Simulation summary

Formula & Symmetry & Functional & Result \\
\hline
SrAu$_2$GeS$_2$Se$_2$ & C2 & GGA-PBEsol & volume of the conventional unit cell (Z = 2) 395.7 Å³ \\
ordered In$_{0.5}$Ga$_{0.5}$As & Pmc2$_1$ & PET-MAD-S 1.6 (machine-learned potential) & unit-cell volume (8 atoms) 204.5 Å³ \\
tungsten molybdenum nitride WMo$_2$N$_3$ & P$\bar{3}$m1 & r²SCAN & unit cell volume (Z = 2) 120.6 Å³ \\
ordered Mg$_{0.4}$Hg$_{0.2}$Zn$_{0.4}$Se & I$\bar{4}$m2 & r2SCAN+rVV10 & conventional cell volume 501.6 Å³; number of atoms in the cell 20 \\